* tetragonal CuGa3P2Te2 (space group P-4m2): PBEsol formation energy -0.28 eV per atom
* hexagonal Mg4IrAuIn2 (space group P-6m2): r2SCAN+SOC formation energy -0.39 eV per atom
* Mg3Zr2 (space group R-3m): r2SCAN formation energy 0.06 eV per atom
* tetragonal ordered Y3ZnAl0.5In1.5 (space group I4mm): PBEsol formation energy -0.48 eV per atom
* orthorhombic CaIn2O4 (calcium indium oxide) (space group Pnma): r2SCAN formation energy -2.26 eV per atom
* rhombohedral AgZn2Al (space group R3m): r2SCAN formation energy 0.01 eV per atom
* monoclinic Cu3InTiTe4 (space group P21/m): r2SCAN+rVV10 formation energy -0.30 eV per atom
* V5CrSi2 (space group P-4m2): r2SCAN formation energy -0.47 eV per atom
* trigonal CsCdIrCl6 (space group P312): SevenNet-l3i5+D3(BJ) (machine-learned potential) formation energy -1.12 eV per atom
* triclinic GeSb2Se7 (space group P1): r2SCAN+rVV10 formation energy -0.17 eV per atom
* LaY0.25In0.75O3 (space group Pnma), substitutionally disordered alloy: r2SCAN formation energy -3.04 eV per atom
* monoclinic Bi4Se5 (space group C2/m): r2SCAN+rVV10 formation energy -0.24 eV per atom
* hexagonal AgYZn4 (space group P6/mmm): MACE-MPA-0 (machine-learned potential) formation energy -0.27 eV per atom
* cubic ordered Nb3Al0.5Ga0.5 (space group Pm-3): LDA (remark: doubtful: it includes the strain energy of another functional's geometry) formation energy -0.18 eV per atom
* LiSeS7 (space group Cm): LDA formation energy -0.40 eV per atom
* monoclinic La3Au4Sn2 (space group C2/m): r2SCAN formation energy -0.92 eV per atom